| compound | symmetry | case | observed | functional | remark | result |
|---|---|---|---|---|---|---|
| NbGaSb | P4/nmm | - | - | r2SCAN meta-GGA | - | D(EF) 0.44 per eV per atom |
| calcium zirconium borate (CaZr(BO3)2) | R-3 | - | - | r2SCAN meta-GGA | - | electric field gradient (EFG) Vzz at oxygen nuclei -5.43 ×10²¹ V/m²; EFG asymmetry parameter η at the O site 1; magnitude of CQ(O) 3.36 MHz; frequency of the uppermost O NQR line 0.889 MHz |
| SrLa2C6 | P21/c | temperature: 900, phases: crystal | - | r2SCAN meta-GGA | - | V_cryst (AIMD, 900 K) 17.53 Å³/atom |
| L21-Ni2TiAl(110) surface | - | - | - | r2SCAN meta-GGA | on (110), with the saddle 0.45 eV below the gas | NH3 dissociation barrier starting from the gas-phase molecule at the r2SCAN level 0.00 eV |
| NiTi2O5 | Cmcm | - | - | r2SCAN+U and HSE06 | - | ν of the strongest IR band 375 1/cm; maximum IR mode intensity 3107 km/mol; summed IR intensity ΣI_IR 11186 km/mol; highest LO frequency of the IR-active modes 889 1/cm |
| Mg3MnPt4 | Pmma | - | - | r2SCAN meta-GGA | - | average volume per atom 15 Å³/atom |
| Zr6MnS2 | P-62m | - | - | r2SCAN meta-GGA | - | average volume per atom 19 Å³/atom |
| MgTa2Zr | P4mm | - | - | WC | - | average volume per atom 19 Å³/atom |
| Y3RhPt2In2Ge | Amm2 | - | - | r2SCAN meta-GGA | - | germanium 4p density of states at the Fermi energy per eV per germanium atom 0.46 |
| zircon-type ZrSiO4 | - | vacant oxygen site | - | r2SCAN with HSE06 band edges | further charges may be stable | zero-phonon line (ZPL) for electron capture at q = +1 3.43 eV; Franck-Condon shift dFC for capture of an electron by a center of charge +1 1.23 eV; mean phonon energy ħω for electron capture at q = +1 69 meV; lower-bound estimate of the Huang–Rhys parameter S for electron trapping in charge state +1 17.9; classical NMP barrier (e⁻ capture, initial charge state +1) 0.99 eV; luminescence band maximum for radiative capture of an electron by the defect with charge +1 2.21 eV |
| Na3Mn2TiSe6 | C2/m | - | - | r2SCAN meta-GGA | - | average volume per atom 22 Å³/atom |
| WCrNi6 | Pmm2 | uniaxial [010] strain of +2% | - | vdW-DF2 | - | magnetic moment per atom 0.0 Bohr magnetons per atom |
| CuCoV2O7 | P1 | - | - | r2SCAN+U | - | ΔEf -1.9 eV per atom |
| LiEu2(CN2)I3 | Fd-3m | - | - | r2SCAN meta-GGA | - | valence-band separation Ev1 − Ev2 within the VBM spin channel 0.00 eV; magnitude of the VBM offset between spin channels 2.81 eV |
| InAlPAs | P3m1 | uniaxial [1-100] strain of +3% | - | HSE06 hybrid DFT | - | lattice parameter along the a axis 4.153 Å; unit-cell edge length c 6.701 Å; density 4.192 g/cm^3; average nearest-neighbor distance ⟨dNN⟩ 2.482 Å; distance from arsenic to the closest atom in its first coordination shell 2.455 Å; maximum first-shell As–neighbour separation r_max 2.587 Å |
| MnCo3Pt2Ni2 | P-4m2 | under 8 GPa | - | r2SCAN meta-GGA | - | calculated Eg 0.0 eV |
| scandium pyrogermanate (Sc2Ge2O7) | Fd-3m | conduction-band electrons | - | r2SCAN + SOC | - | thermopower at 900 K for a doping level of 1e+18 cm⁻³ -859 uV/K; thermopower at 900 K for a doping level of 1e+19 cm⁻³ -660 uV/K; thermopower at 900 K for a doping level of 1e+20 cm⁻³ -462 uV/K; thermopower at 900 K for a doping level of 1e+21 cm⁻³ -266 uV/K |
| beta-gallium nitride | - | - | GaN (P63mc): formation enthalpy -37.7 kcal/mol (standard heat of formation extracted from N2 equilibrium pressure curve, equilibrium N2 pressure) | r2SCAN+rVV10 | - | ΔEf -0.7 eV per atom |
| amorphous Mg0.6Hf0.4O1.4 on GaN | - | - | - | r2SCAN meta-GGA | a learned potential made the glass | density ρ of the insulating film 6.130 g/cm^3; ε∞ of the gate dielectric 3.437 |
| calcium disilicide (CaSi2) | P63/mmc | - | CaSi2 (C12, R-3m): formation enthalpy -151 kJ/mol, or -0.522 eV/atom (298 K) | r2SCAN meta-GGA | - | ΔEf -0.4 eV per atom |
| BaTa2O3(AsO4)2 | R-3m | - | - | r2SCAN shifted to the HSE06 gap | - | lowest photon energy with direct absorption coefficient α_dir ≥ 1 μm⁻¹ 4.74 eV; calculated absorption onset energy minus bandgap 0.32 eV; lowest photon energy with direct absorption coefficient α_dir ≥ 10 μm⁻¹ 5.49 eV; direct-transition absorption coefficient α(589 nm) 0.00 per μm; theoretical maximum power conversion efficiency of a 0.5 μm thick solar cell from direct absorption 0.0 % |
| RbZn(HSeO3)2Cl | P2/c | sulfur incorporated on the chlorine sublattice | - | r2SCAN with HSE06 band edges | - | number of unpaired electrons in the +1 charge state 2; number of unpaired electrons in the 0 charge state 1; number of unpaired electrons in the -1 charge state 0.00 |
| YCo3Ge2 | P6/mmm | - | - | r2SCAN meta-GGA | - | absorptive part of the interband relative permittivity at 3 eV 11; absorptive part of the interband relative permittivity at 5 eV 8.3 |
| ScAl3N4 | Cm | O on N's site, site 2a at 0.56 0 0.25 | - | r2SCAN with HSE06 band edges | further charges may be stable | full width at half maximum of the emission band at 300 K for hole capture at charge 0 0.60 eV |
| Y2Co2Ni15 | R-3m | - | - | r2SCAN meta-GGA | - | magnetic moment per atom 0.6 Bohr magnetons per atom |
| Ba12InSi5 | Immm | - | - | r2SCAN meta-GGA | - | electric field gradient (EFG) Vzz at indium nuclei 10.7 ×10²¹ V/m²; EFG asymmetry parameter η at the In site 0.39; magnitude of CQ(In) 200 MHz; frequency of the uppermost In NQR line 32.9 MHz |
| chalcopyrite ZnSnP2 | I-42d | (001) surface, ending in half a plane of P over ZnSn, from the bulk band edges | ZnSnP2 (chalcopyrite, I-42d): surface electron affinity 4.25 eV | HSE06 hybrid DFT | - | surface electron affinity (EA) 4.0 eV |
| Mo5Si6O27 | P-1 | - | - | HSE06 hybrid DFT | - | calculated minimum direct band gap 2.86 eV |
| aluminum monosulfide (AlS) | R-3m | - | - | r2SCAN+rVV10 shifted to the HSE06 gap | - | static index of refraction (electronic only) 2.33; high-frequency dielectric constant 5.41; refractive index n (λ = 589 nm) 2.45; long-wavelength birefringence 0.097; optical birefringence at 589 nm 0.119; lowest photon energy with direct absorption coefficient α_dir ≥ 1 μm⁻¹ 3.27 eV |
| ordered Ag3Ga0.5Al0.5 | P4/mmm | - | - | r2SCAN meta-GGA | - | mean atoms-in-molecules (AIM) charge on Ag -0.21 e; mean atoms-in-molecules (AIM) charge on Ga 0.25 e; mean atoms-in-molecules (AIM) charge on Al 1.02 e |
| CdAl2SeTe3 | P1 | - | - | HISS+SOC | - | conduction-band effective mass 0.22 m_0 |
| NbSnS2Se2 | P-3m1 | - | - | r2SCAN+D3(BJ) | - | D(E) averaged from about 0.2 eV below to about 0.2 eV above EF 0.358 states/eV per atom |